{"formula": "monolayer HfSe2 on Ru(0001)", "xc": "r2SCAN+rVV10 with HSE06 band edges", "remark": "this method failed a lab check: a barrier's change between two contacts, against spectra", "electron barrier [eV]": 0.266, "hole barrier [eV]": 0.87}
{"formula": "MgGa2O4(001)/W(110) interface", "xc": "r2SCAN+rVV10 with HSE06 band edges", "electron barrier [eV]": 1.09}
{"formula": "Pd(110) [Fm-3m]/GaN(110) [F-43m] Schottky contact", "xc": "r2SCAN+rVV10 with HSE06 band edges", "remark": "this method failed a lab check: a barrier's change between two metals on one substrate", "electron barrier [eV]": 1.26, "hole barrier [eV]": 1.74, "experiment": "Pd on GaN: Schottky barrier for electrons 0.91 eV (n-type, chemically cleaned, air-exposed, I-V), Schottky barrier for holes 1.5 eV (chemically cleaned, air-exposed surface, SXPS)"}
{"formula": "P6/mmm YSi2(10-10) on Pm-3m Ca3BiN(110)", "xc": "r2SCAN+rVV10 with HSE06 band edges", "remark": "this method failed a lab check: a barrier's change between two metals on one substrate", "electron barrier [eV]": 1.16}
{"formula": "Mo(110) [Im-3m]/IrP3(100) [Im-3] Schottky contact", "xc": "r2SCAN+rVV10 with HSE06 band edges", "remark": "this method failed a lab check: a barrier's change between two metals on one substrate", "electron barrier [eV]": 0.91, "hole barrier [eV]": -0.21}
{"formula": "Cu(001) on WO3(001) (monoclinic tungsten trioxide structure)", "xc": "r2SCAN+rVV10 with HSE06 band edges", "electron barrier [eV]": 0.27}
{"formula": "amorphous AlTaO4 on InP", "xc": "r2SCAN with hybrid band edges", "remark": "a learned potential made the glass; this method failed its lab check", "electron barrier [eV]": 2.459, "hole barrier [eV]": 2.573}
{"formula": "HfSn on Si(110)", "xc": "r2SCAN with HSE06 band edges", "remark": "this method failed its lab check", "electron barrier [eV]": 0.16, "hole barrier [eV]": 0.95}
{"formula": "Zr3Si2 in contact with diamond(110)", "xc": "r2SCAN with HSE06 band edges", "remark": "this method failed its lab check", "electron barrier [eV]": 4.22, "hole barrier [eV]": 1.07}
{"formula": "In(101) [I4/mmm]/Lu2O3(110) [Ia-3] Schottky contact, lattice match 2", "xc": "r2SCAN+rVV10 with HSE06 band edges", "remark": "this method failed a lab check: a barrier's change between two metals on one substrate", "electron barrier [eV]": 1.77, "hole barrier [eV]": 3.94}
{"formula": "Li(100) [Im-3m]/CdO(100) [Fm-3m] Schottky contact", "xc": "r2SCAN+rVV10 with HSE06 band edges", "remark": "this method failed a lab check: a barrier's change between two metals on one substrate", "electron barrier [eV]": -1.27, "hole barrier [eV]": 2.15}
{"formula": "Ni3B in contact with InP(001)", "xc": "r2SCAN with HSE06 band edges", "remark": "this method failed its lab check", "electron barrier [eV]": 0.40, "hole barrier [eV]": 0.94}